Crystal; Method; E_form [eV atom⁻¹]
monoclinic wolframite scandium orthoniobate; r2SCANh; -3.39